At the PBEsol level, AgLa2Si3 [P-6m2, No. 187] shows a resistivity ρ at 300 K of 54 micro-ohm cm.
According to PBEsol, AsSiW6 [Pm-3, No. 200] has a resistivity ρ at 300 K of 25 micro-ohm cm.
According to r²SCAN, CaPdSi2Zn [I-4m2, No. 119] has a resistivity ρ at 300 K of 11 micro-ohm cm.
According to r²SCAN, CaZn2 [Imma, No. 74] has a resistivity ρ at 300 K of 21 micro-ohm cm.
At the PBEsol level, Ba3MnN3 [P63/m, No. 176] shows a resistivity ρ at 300 K of 220 micro-ohm cm.